AgAuS (space group P21/m) by r²SCAN+rVV10 => net magnetic moment 0.00 μB/formula unit
CsRbMn2Br6 (space group P-6m2) by LDA (remark: not the ground state) => net magnetic moment 10.0 μB/formula unit
Cs₂ThCl₆ (space group No. 225) by r²SCAN0 => net magnetic moment 0.00 μB/formula unit
Fe₂PtNi (space group No. 47) by SCAN => net magnetic moment 6.98 μB/formula unit
Er₃Pt₂ (space group No. 140) by r2SCAN (remark: 4f moments left out) => net magnetic moment 0.00 μB/formula unit
BaNiCr₃O₈ (space group No. 166) by PBE+U (remark: another spin order may be lower) => net magnetic moment 8.00 μB/formula unit
BaAuGaSe3 (space group P4/mcc) by r2SCAN => net magnetic moment 0.00 μB/formula unit
WCoAs (space group No. 129) by LDA => net magnetic moment 0.15 μB/formula unit
CrMoPt₆ (space group No. 187) by r2SCAN (remark: doubtful: two programs disagree under PBEsol; another spin order may be lower) => net magnetic moment 3.25 μB/formula unit
cubic double perovskite barium iron molybdenum oxide by r²SCAN+rVV10 => net magnetic moment 4.0 μB/formula unit
Mn₇Co (space group No. 229) by r2SCAN => net magnetic moment 5.70 μB/formula unit
CrFe₄ (space group No. 69) by r2SCAN => net magnetic moment 9.38 μB/formula unit
Zn(SeCN)₂ (zinc(II) selenocyanate) (space group No. 82) by r²SCAN+rVV10 => net magnetic moment 0.00 μB/formula unit
BeInGeN₃ (space group No. 9) by r2SCAN => net magnetic moment 0.00 μB/formula unit
MgZnMn₃O₈ (space group No. 186) by r2SCAN (remark: another spin order may be lower) => net magnetic moment 9.00 μB/formula unit
LuFe₂O₄ (space group No. 166) by r2SCAN (remark: in its own antiferromagnetic order) => net magnetic moment 0.00 μB/formula unit
CeAgAs₂ (space group No. 129) by r²SCAN+rVV10 (remark: the magnetic order is undecided) => net magnetic moment 0.74 μB/formula unit
CeThN₂Te (space group No. 129) by r2SCAN => net magnetic moment 0.00 μB/formula unit
MnCo₂Al (space group No. 225) by HSE06 => net magnetic moment 7.29 μB/formula unit
InGaTe3 (space group Cc) by PBEsol => net magnetic moment 0.00 μB/formula unit
BiSnTe (space group P-3m1) by r²SCAN+rVV10 => net magnetic moment 0.00 μB/formula unit
TlIn7P8 (space group R3m) by r²SCAN+rVV10 => net magnetic moment 0.00 μB/formula unit
VOF (vanadium(III) oxyfluoride) (space group No. 1) by HSE06 => net magnetic moment 0.00 μB/formula unit
Mn₂Ag₄GaSi (space group No. 166) by PBEsol (remark: another spin order may be lower) => net magnetic moment 8.14 μB/formula unit